Simulation summary

Compound & Functional & Remark & Result \\
\hline
P-6m2 molybdenum monocarbide (10-10)/C2/m niobium diarsenide (20-1) junction & r²SCAN+rVV10 & - & interfacial work of separation 2.68 J/m^2; minimum distance across the interface d_min 1.91 Å; work function difference (MoC minus NbAs2) 0.55 eV \\
Fm-3m YB12(100) on P4/nmm WO3(001) & r²SCAN+rVV10 & this method failed a lab check: work of separation & interfacial work of separation 1.66 J/m^2 \\
P4/nmm zirconium monosulfide (001)/F-43m indium antimonide (110) junction & r²SCAN+rVV10 & this method failed a lab check: work of separation & interfacial work of separation 0.63 J/m^2 \\
P6_3/mmc hafnium(0001)/Fm-3m beryllium carbide (111) junction, coincidence cell 2 & r²SCAN+rVV10 & this method failed a lab check: work of separation & interfacial work of separation 1.88 J/m^2 \\
I4_1/amd Mg2NF(001)/Fd-3m germanium(100) junction, coincidence cell 4 & r²SCAN+rVV10 & - & interfacial work of separation 0.932 J/m^2; minimum distance across the interface d_min 1.96 Å; interface dipole barrier -2.14 eV \\
R-3m bismuth telluride (0001)/F-43m zinc telluride (111)B junction & r²SCAN+rVV10 & - & interfacial work of separation 0.320 J/m^2; minimum distance across the interface d_min 2.72 Å \\
P63mc MgTe(10-10) on P42/mnm SnO2(100) & r²SCAN+rVV10 & - & interfacial work of separation 0.856 J/m^2; minimum distance across the interface d_min 1.97 Å; interface dipole barrier -0.159 eV \\
film of ruthenium(0001) on MoN-terminated molybdenum mononitride (11−20) (δ-MoN structure) & r²SCAN+rVV10 & - & interfacial work of separation 4.41 J/m^2; work of adhesion (limited to the metal's work of cohesion) 4.41 J/m^2; angle of contact 69 °; interface spacing 1.89 Å \\